First-principles data

According to DFT-r2SCAN, RaMgC₂O₆ (R3̄m) has a V_zz at the C nucleus of 3.07 ×10²¹ V/m², an EFG asymmetry parameter η at the C site of 0.00, a V_zz at the O nucleus of -12.5 ×10²¹ V/m², an EFG asymmetry parameter η at the O site of 0.98, an O quadrupolar coupling magnitude of 7.72 MHz and a maximum oxygen nuclear quadrupole resonance (NQR) frequency of 2.05 MHz.